Computed values

Crystal, Space group, Theory, DOS at the Fermi level (SOC included) [per eV per atom]
ordered Hf0.75Ti0.25Te2, #166, r2SCAN+rVV10, 0.29
quaternary Heusler MnCoRhSn, -, r2SCAN, 0.30
SrIrAl2 intermetallic, #63, r2SCAN, 0.40
ytterbium ruthenium germanide (YbRu2Ge2), #139, r2SCAN, 1.60